First-principles data

| compound | symmetry | method | result |
|---|---|---|---|
| RbBr3 | R-3m | PBEsol | unit cell volume (hexagonal axes) 612.4 Å³; number of atoms in the cell 12 |
| NaAuI2 | P63/mmc | PET-OMAD-S (machine-learned potential) | conventional cell volume 334.9 Å³; number of formula units Z 2 |
| Sr2YNbO6 | P21/c | PBE0 | volume of the conventional unit cell (20 atoms) 279.8 Å³ |
| Rh2Pd2CsO8 | P4_2/m | r2SCAN | unit cell volume (Z = 2) 322.7 Å³ |
| Co2CdMgTe4 | I-4m2 | r2SCAN | cell volume 374.8 Å³; number of atoms in the cell 16 |
| Hg2TeAt2 | P3 | r²SCAN+rVV10 | unit cell volume (Z = 2) 423.6 Å³ |
| Sr3Hf3Sb2P4 | P-1 | r2SCAN | volume of the unit cell 301.3 Å³; number of atoms in the cell 12; volume per atom 25.11 Å³ |
| Au2ZrAsP | P2_1/m | r²SCAN+rVV10 | unit cell volume (Z = 16) 1425 Å³; volume per atom 17.81 Å³ |
| BiY4S3 | Cmmm | r2SCAN | cell volume V 378.5 Å³; number of formula units Z 2 |
| GaInPAs | Pm | PET-MAD-S 1.6 (machine-learned potential) | conventional cell volume 290.2 Å³; number of formula units Z 3 |
| PtGeTe | P2_13 | r2SCAN | conventional cell volume 249.4 Å³; number of atoms in the cell 12 |
| Pd3S8 | R-3 | r2SCAN | unit cell volume (hexagonal axes) 605.2 Å³; number of atoms in the cell 33 |